Formula & Symmetry & System & Theory & Result \\
\hline
ZnO & P42/mmc & - & LDA+U & lowest Γ-point phonon frequency excluding acoustic modes (imaginary reported as negative) 113.6 1/cm \\
Ba₂GaSnAs & P2₁/m & n-type conduction & HSE06 + spin-orbit coupling & thermoelectric power at 600 K and a carrier density of 1e+18 cm⁻³ 48 μV K⁻¹; thermoelectric power at 600 K and a carrier density of 1e+19 cm⁻³ -147 μV K⁻¹; thermoelectric power at 600 K and a carrier density of 1e+20 cm⁻³ -229 μV K⁻¹; thermoelectric power at 600 K and a carrier density of 1e+21 cm⁻³ -69 μV K⁻¹ \\